Sn2MoSe3Te3 (P3m1) was studied in r²SCAN+rVV10, where its conventional cell volume (Z = 1) equals 244.1 Å³. KCuSe (P63/mmc) was studied in r²SCAN+D4, where its conventional cell volume equals 142.3 Å³ and its number of atoms in the cell equals 6. Within r²SCAN+D4, TlRb4F5 (I4) is found to have a conventional cell volume of 441.1 Å³ and a number of atoms in the cell of 20. ZnCdMgO3 (P3m1) was studied in PBE, where its conventional cell volume equals 82.47 Å³ and its number of formula units Z equals 1. hexagonal WO3 (P6/mmm) was studied in r2SCAN, where its conventional cell volume equals 179.5 Å³, its number of formula units Z equals 3 and its volume per atom equals 14.95 Å³. Within PBEsol, Pb2Si4C5Ge (Cm) (remark: doubtful: a reported test of magnetic order or of stability may not show what is said of it) is found to have a conventional cell volume of 414.2 Å³ and a number of atoms in the cell of 24. Within HSE06, SrSnP (P4/nmm) is found to have a conventional cell volume of 171.3 Å³ and a number of formula units Z of 2. Within HSE06, Sn3Ge3Se5Te (P4mm) is found to have a conventional cell volume of 311.9 Å³ and a number of formula units Z of 1. Within AM05, InAuAg2 (P4/mmm) is found to have a conventional cell volume (4 atoms) of 70.94 Å³ and a volume per atom of 17.73 Å³. Within PBE+D3(BJ), Ta2ScBiSe8 (P2) is found to have a conventional cell volume (Z = 1) of 292.5 Å³ and a volume per atom of 24.37 Å³. Within r2SCAN, GdOF (R-3m) is found to have a conventional cell volume (hexagonal axes, 18 atoms) of 248.8 Å³. Bi2P2S3 (C2/m) was studied in PBEsol (remark: doubtful: the cells may differ in a second way, such as a distortion that only some of them made, so their differences needn't come from the stated change), where its conventional cell volume equals 296.2 Å³ and its number of formula units Z equals 2. Rh3CrO6 (R3) was studied in r2SCAN, where its conventional cell volume (hexagonal axes) equals 310.8 Å³ and its number of atoms in the cell equals 30. cubic spinel Cr2CuO4 was studied in PBEsol, where its conventional cell volume (Z = 8) equals 560.2 Å³. YTiCu2 (P4/mmm) was studied in vdW-DF-cx, where its conventional cell volume equals 67.73 Å³, its number of atoms in the cell equals 4 and its volume per atom equals 16.93 Å³. Within r²SCAN+D3(BJ), SiBiSe3 (R-3) is found to have a conventional cell volume (hexagonal axes) of 820.1 Å³ and a number of atoms in the cell of 30. Within BLYP, AlIn7As6Sb2 (Pm) is found to have a conventional cell volume of 520.2 Å³ and a number of formula units Z of 1. Within PBE+D3(BJ), Ga2ZnS4 (R-3m) is found to have a conventional cell volume (hexagonal axes) of 422.8 Å³ and a number of formula units Z of 3. Within PBE+U, FeMo2V6O18 (C2) is found to have a conventional cell volume (54 atoms) of 749.0 Å³. ZnHgTe2 (R3m) was studied in PBEsol, where its conventional cell volume (hexagonal axes) equals 372.6 Å³ and its number of atoms in the cell equals 12. Within PBEsol, Ca2CrN3 (P-1) is found to have a conventional cell volume of 159.5 Å³, a number of atoms in the cell of 12 and a volume per atom of 13.30 Å³. IrTeF (P3m1) was studied in HSE06+D3, where its conventional cell volume (Z = 1) equals 56.65 Å³. Mg5PbSe6 (C2/m) was studied in r2SCAN, where its conventional cell volume equals 529.3 Å³ and its number of atoms in the cell equals 24. CuCo9WTi (R3m) was studied in EAM (force field), where its conventional cell volume (hexagonal axes, 36 atoms) equals 434.8 Å³.